We ran r2SCAN with HSE06 band edges on the hydrogen interstitial (H<sub>i</sub>) in Ca1 Ge4 O9 (C2, monoclinic) (at the allowed chemical potentials that minimize its formation energy) and found that its formation energy in the +1 charge state with the Fermi level at the valence band maximum is -2.60 eV and its formation energy in the -1 charge state with the Fermi level at the valence band maximum is 5.80 eV.

When Mg1 Rh4 Sb3 Sr2 (P-4m2, tetragonal) is calculated with DFT-r2SCAN, the 4d orbital population per Rh atom (occupied states) is 8.7, the Rh 4d-band center vs. E<sub>F</sub> (occupied states) is -2.42 eV, the 5s orbital population per Sb atom (occupied states) is 1.6, the Sb 5s-band center vs. E<sub>F</sub> (occupied states) is -10.19 eV, the 5p orbital population per Sb atom (occupied states) is 3.7 and the Sb 5p-band center vs. E<sub>F</sub> (occupied states) is -3.72 eV.

We ran DFT-r2SCAN on a film of crystalline Ta<sub>3</sub>AlN<sub>4</sub> on a-ZrO<sub>2</sub>, with 2 O/nm² at the interface (remark: a learned potential made the glass; this method failed its lab check) and found that its effective metal work function is 4.234 eV.

We ran r2SCAN+U+rVV10 on Cl6 Cr1 Cs1 V1 (P312, trigonal) and found that its Cs-site V<sub>zz</sub> is -9.45 ×10²¹ V/m², its Cs quadrupolar asymmetry parameter η<sub>Q</sub> is 0.00, its magnitude of the Cs quadrupole coupling constant is 0.784 MHz, its highest ν<sub>NQR</sub>(Cs) is 0.168 MHz, its Cr-site V<sub>zz</sub> is 0.35 ×10²¹ V/m² and its Cr quadrupolar asymmetry parameter η<sub>Q</sub> is 0.00.

When Rh1 Sn1 Sr1 (P4/nmm, tetragonal) is calculated with r2SCAN+rVV10, the volume per atom is 25.4 Å^3/atom.

When the (11-20) facet of Mn1 Pd1 S2 (R-3m, rhombohedral) (6.2 Å thin film) is calculated with DFT-r2SCAN, the density of states N(E) averaged over approximately E<sub>F</sub> ± 0.2 eV is 0.419 states/eV per atom, the spin polarisation in the vicinity of the Fermi level is 30.27 % and the highest spin magnetic moment among all atomic sites is 3.831 μB.

We ran DFT-r2SCAN on the (111) surface of NpP (Fm-3m) (ending in half a plane of P over Np) and found that its surface energy per unit area is 1.49 J/m².

When Mn1 Pd6 Sb2 (C2/m, monoclinic) is calculated with DFT-r2SCAN, the DOS at the Fermi level (SOC included) is 0.41 per eV per atom.